Computed values

MgY2Rh2 (Immm), at 1.5 GPa by r²SCAN+SOC => DOS within ~0.2 eV of E_F 0.499 states/eV per atom
(101̄) Y₂ScCrS₆ surface (P2₁/c), terminated by S over S and S by r2SCAN => onset of empty surface states below the bulk CB edge 0.18 eV, mean tensile surface stress (τ_11 + τ_22)/2 1.1 N/m
MnFeTe₄ (C2/m) by r²SCAN+rVV10 => net magnetic moment μ 0.55 Bohr magnetons per atom
(112̄0) cinnabar-type mercury telluride surface, terminated by Te over 2 Hg (out of 3 Hg) and Te, from the bulk band edges by r²SCAN+rVV10 => surface ionization potential (IP) 5.16 eV; vs expt.: HgTe (F-43m): surface ionisation energy 5.5 eV (photoelectric threshold)
ScAgGe (P6̄2m) by HSE06 + SOC => conductivity-to-relaxation-time ratio (undoped, a direction, 300 K) 17 ×10¹⁸ per Ω m s, conductivity-to-relaxation-time ratio (undoped, a direction, 600 K) 19 ×10¹⁸ per Ω m s, conductivity-to-relaxation-time ratio (undoped, a direction, 900 K) 23 ×10¹⁸ per Ω m s, σ_c/τ (undoped, 300 K) 71 ×10¹⁸ per Ω m s, σ_c/τ (undoped, 600 K) 77 ×10¹⁸ per Ω m s, σ_c/τ (undoped, 900 K) 84 ×10¹⁸ per Ω m s
GdZrAu2Ga2 (P-6m2) by r2SCAN => saturation magnetization 0.76 T, spin polarization of the density of states at the Fermi level 45 %
(101̄0) La₃AgSnS₇ surface (P6₃) by r²SCAN+rVV10 => γ_surf 0.76 J/m2
MgHg3Se4 (I-42m) by r²SCAN + SOC (remark: The undoped crystal's own electrons and holes change the coefficient by 10 μV/K or more up to 10¹⁹ per cm³ at 600 K and up to 10²⁰ at 900 K, and the second set's often at heavier doping and lower temperature too. Those values, of which some even have their sign reversed, hang on the gap, and on giving electrons and holes the same relaxation time. r2SCAN usually makes a gap too narrow. HSE06 gives these bands a gap of 0.69 eV) => intrinsic σ/τ at 300 K 0.013 ×10¹⁸ per Ω m s, intrinsic σ/τ at 600 K 0.31 ×10¹⁸ per Ω m s, intrinsic σ/τ at 900 K 1.1 ×10¹⁸ per Ω m s